Compound & Symmetry & System & Method & Result \\
\hline
tetragonal Ti$_2$Mn$_2$RuIrSi$_2$ & #115 & - & DFT-r2SCAN & volume-normalized absorption cross section of a small nanosphere in water (400–700 nm) 5.6 μm²/μm³; volume-normalized absorption cross section of a small nanosphere in water (700–1350 nm) 0.88 μm²/μm³ \\
cubic KBa$_3$Ca$_{12}$Nb$_{16}$O$_{48}$ & #202 & wavelength: 633, thickness: 10 & DFT-r2SCAN & minimum plasma energy over polarizations 4.01 eV; intermediate-to-maximum principal plasma frequency ratio 1; spectral width of the transparent region above the lowest plasmon frequency 2.74 eV; reflectivity R(λ = 633 nm) 67 %; quasi-static Q$_{LSPR}$ (−ε$_1$/ε$_2$) at 633 nm 2.35; L* 42 \\
rhombohedral KLaTe$_2$ & #166 & - & r²SCAN+rVV10 shifted to the HSE06 gap & RI at 589 nm (polarization ⊥ c) 2.79; RI at 589 nm (along c) 2.53 \\
CaGa2S4 & Fddd & (010) surface, ending in S over Ga, from the bulk band edges & DFT-r2SCAN & surface electron affinity 3.62 eV \\